Calculated properties

orthorhombic AgInSeS in I212121, No. 24 by r²SCAN+SOC (remark: The undoped crystal's own electrons and holes change the coefficient by 10 μV/K or more up to 10¹⁸ per cm³ at 600 K and up to 10¹⁹ at 900 K, and the second set's often at heavier doping and lower temperature too. Those values, of which some even have their sign reversed, hang on the gap, and on giving electrons and holes the same relaxation time. r2SCAN usually makes a gap too narrow. HSE06 gives these bands a gap of 1.23 eV) -> undoped Seebeck coefficient with scattering by density of states (600 K) -530 μV/K, undoped Seebeck coefficient with scattering by density of states (900 K) -337 μV/K
triclinic BaCu2SnSeS3 in P1, No. 1 by r²SCAN+SOC (remark: The undoped crystal's own electrons and holes change the coefficient by 10 μV/K or more up to 10¹⁸ per cm³ at 900 K, and the second set's often at heavier doping and lower temperature too. Those values hang on the gap, and on giving electrons and holes the same relaxation time. r2SCAN usually makes a gap too narrow. HSE06 gives these bands a gap of 1.97 eV) -> undoped Seebeck coefficient with scattering by density of states (600 K) -953 μV/K, undoped Seebeck coefficient with scattering by density of states (900 K) -628 μV/K
orthorhombic perovskite calcium hafnium sulfide by r²SCAN+SOC -> undoped Seebeck coefficient with scattering by density of states (900 K) 292 μV/K
cubic HfFeIrAl in F-43m, No. 216 by r²SCAN+SOC (remark: The undoped crystal's own electrons and holes change the coefficient by 10 μV/K or more up to 10¹⁹ per cm³ at 600 K and up to 10²⁰ at 900 K, and the second set's often at heavier doping and lower temperature too. Those values hang on the gap, and on giving electrons and holes the same relaxation time. HSE06 gives these bands a gap of 1.40 eV) -> undoped Seebeck coefficient with scattering by density of states (300 K) 730 μV/K, undoped Seebeck coefficient with scattering by density of states (600 K) 369 μV/K, undoped Seebeck coefficient with scattering by density of states (900 K) 247 μV/K
trigonal Sn3SeS2 in P-3m1, No. 164 by r²SCAN+SOC (remark: The undoped crystal's own electrons and holes change the coefficient by 10 μV/K or more up to 10¹⁹ per cm³ at 300 K, up to 10²⁰ at 600 K and up to 10²⁰ at 900 K, and the second set's often at heavier doping and lower temperature too. Those values, of which some even have their sign reversed, hang on the gap, and on giving electrons and holes the same relaxation time. r2SCAN usually makes a gap too narrow. HSE06 gives these bands a gap of 0.16 eV) -> undoped Seebeck coefficient with scattering by density of states (300 K) -29 μV/K, undoped Seebeck coefficient with scattering by density of states (900 K) 3 μV/K
rhombohedral BaCu4As2 in R-3m, No. 166 by r²SCAN+SOC (remark: The undoped crystal's own electrons and holes change the coefficient by 10 μV/K or more up to 10²¹ per cm³ at 300 K, up to 10²¹ at 600 K and up to 10²¹ at 900 K, and the second set's often at heavier doping and lower temperature too. Those values, of which some even have their sign reversed, hang on the overlap, and on giving electrons and holes the same relaxation time. r2SCAN can close a real gap) -> undoped Seebeck coefficient with scattering by density of states (300 K) -16 μV/K, undoped Seebeck coefficient with scattering by density of states (600 K) -12 μV/K, undoped Seebeck coefficient with scattering by density of states (900 K) -12 μV/K
tetragonal ZnIn2SnAs4 in I-42m, No. 121 by HSE06+SOC -> undoped Seebeck coefficient with scattering by density of states (300 K) -813 μV/K, undoped Seebeck coefficient with scattering by density of states (600 K) -387 μV/K, undoped Seebeck coefficient with scattering by density of states (900 K) -246 μV/K
FeSi-type PdGa by HSE06+SOC -> undoped Seebeck coefficient with scattering by density of states (300 K) -8 μV/K, undoped Seebeck coefficient with scattering by density of states (600 K) -12 μV/K, undoped Seebeck coefficient with scattering by density of states (900 K) -15 μV/K
trigonal Ge3TeSe2 in P3m1, No. 156 by r²SCAN+SOC (remark: The undoped crystal's own electrons and holes change the coefficient by 10 μV/K or more up to 10¹⁸ per cm³ at 600 K and up to 10¹⁹ at 900 K, and the second set's often at heavier doping and lower temperature too. Those values, of which some even have their sign reversed, hang on the gap, and on giving electrons and holes the same relaxation time. r2SCAN usually makes a gap too narrow. HSE06 gives these bands a gap of 0.55 eV) -> undoped Seebeck coefficient with scattering by density of states (600 K) -202 μV/K, undoped Seebeck coefficient with scattering by density of states (900 K) -138 μV/K
MgCdTeSe in R3m by HSE06+SOC -> undoped Seebeck coefficient with scattering by density of states (900 K) -824 μV/K
rhombohedral BiInTe2 in R3m, No. 160 by HSE06+SOC -> undoped Seebeck coefficient with scattering by density of states (300 K) 35 μV/K, undoped Seebeck coefficient with scattering by density of states (600 K) 28 μV/K, undoped Seebeck coefficient with scattering by density of states (900 K) 23 μV/K
orthorhombic Hg2ZnS3 in Cmc21, No. 36 by HSE06+SOC -> undoped Seebeck coefficient with scattering by density of states (900 K) -686 μV/K
stannite-type copper cadmium tin selenide by r²SCAN+SOC (remark: The undoped crystal's own electrons and holes change the coefficient by 10 μV/K or more up to 10¹⁹ per cm³ at 300 K, up to 10²⁰ at 600 K and up to 10²⁰ at 900 K, and the second set's often at heavier doping and lower temperature too. Those values, of which some even have their sign reversed, hang on the gap, and on giving electrons and holes the same relaxation time. r2SCAN can close a real gap) -> undoped Seebeck coefficient with scattering by density of states (300 K) -43 μV/K, undoped Seebeck coefficient with scattering by density of states (600 K) -34 μV/K, undoped Seebeck coefficient with scattering by density of states (900 K) -26 μV/K
trigonal BaSrAg2As2 in P-3m1, No. 164 by HSE06+SOC -> undoped Seebeck coefficient with scattering by density of states (300 K) -569 μV/K, undoped Seebeck coefficient with scattering by density of states (900 K) 124 μV/K
Li2Si in R-3m by r²SCAN+SOC (remark: The undoped crystal's own electrons and holes change the coefficient by 10 μV/K or more up to 10²¹ per cm³ at 300 K, up to 10²¹ at 600 K and up to 10²¹ at 900 K, and the second set's often at heavier doping and lower temperature too. Those values, of which some even have their sign reversed, hang on the overlap, and on giving electrons and holes the same relaxation time. r2SCAN can close a real gap. HSE06 gives these bands no gap) -> undoped Seebeck coefficient with scattering by density of states (300 K) -1 μV/K, undoped Seebeck coefficient with scattering by density of states (600 K) -1 μV/K, undoped Seebeck coefficient with scattering by density of states (900 K) -1 μV/K
monoclinic Pt2SeS3 in C2/m, No. 12 by r²SCAN+SOC (remark: The undoped crystal's own electrons and holes change the coefficient by 10 μV/K or more up to 10¹⁹ per cm³ at 900 K, and the second set's often at heavier doping and lower temperature too. Those values, of which some even have their sign reversed, hang on the gap, and on giving electrons and holes the same relaxation time. r2SCAN usually makes a gap too narrow. HSE06 gives these bands a gap of 1.45 eV) -> undoped Seebeck coefficient with scattering by density of states (600 K) -690 μV/K, undoped Seebeck coefficient with scattering by density of states (900 K) -451 μV/K
tetragonal Pd5InP in P4/mmm, No. 123 by r²SCAN+SOC (remark: The undoped crystal's own electrons and holes change the coefficient by 10 μV/K or more up to 10²¹ per cm³ at 300 K, up to 10²¹ at 600 K and up to 10²¹ at 900 K, and the second set's often at heavier doping and lower temperature too. Those values, of which some even have their sign reversed, hang on the overlap, and on giving electrons and holes the same relaxation time. r2SCAN can close a real gap) -> undoped Seebeck coefficient with scattering by density of states (300 K) 4 μV/K, undoped Seebeck coefficient with scattering by density of states (600 K) 9 μV/K, undoped Seebeck coefficient with scattering by density of states (900 K) 11 μV/K
orthorhombic BaBi2O6 in Fddd, No. 70 by r²SCAN+SOC -> undoped Seebeck coefficient with scattering by density of states (900 K) -905 μV/K
alpha-NaFeO2-type KBiSe2 by HSE06+SOC -> undoped Seebeck coefficient with scattering by density of states (900 K) -591 μV/K
monoclinic Ca4Ni3C5 in C2/m, No. 12 by r²SCAN+SOC (remark: The undoped crystal's own electrons and holes change the coefficient by 10 μV/K or more up to 10²¹ per cm³ at 300 K, up to 10²¹ at 600 K and up to 10²¹ at 900 K, and the second set's often at heavier doping and lower temperature too. Those values, of which some even have their sign reversed, hang on the overlap, and on giving electrons and holes the same relaxation time. r2SCAN can close a real gap. HSE06 gives these bands no gap) -> undoped Seebeck coefficient with scattering by density of states (300 K) -16 μV/K, undoped Seebeck coefficient with scattering by density of states (600 K) -18 μV/K, undoped Seebeck coefficient with scattering by density of states (900 K) -15 μV/K
rhombohedral Sn3GeTe4 in R3m, No. 160 by HSE06+SOC -> undoped Seebeck coefficient with scattering by density of states (300 K) 73 μV/K, undoped Seebeck coefficient with scattering by density of states (600 K) 102 μV/K, undoped Seebeck coefficient with scattering by density of states (900 K) 85 μV/K
orthorhombic antiperovskite Sr3SiO by HSE06+SOC -> undoped Seebeck coefficient with scattering by density of states (600 K) -282 μV/K, undoped Seebeck coefficient with scattering by density of states (900 K) -186 μV/K
orthorhombic La2CuAlS5 in Cmc21, No. 36 by r²SCAN+SOC -> undoped Seebeck coefficient with scattering by density of states (900 K) -553 μV/K
cubic In7GaP8 in F-43m, No. 216 by r²SCAN+SOC (remark: The undoped crystal's own electrons and holes change the coefficient by 10 μV/K or more up to 10¹⁸ per cm³ at 900 K, and the second set's often at heavier doping and lower temperature too. Those values hang on the gap, and on giving electrons and holes the same relaxation time. r2SCAN usually makes a gap too narrow. HSE06 gives these bands a gap of 1.42 eV) -> undoped Seebeck coefficient with scattering by density of states (600 K) -832 μV/K, undoped Seebeck coefficient with scattering by density of states (900 K) -542 μV/K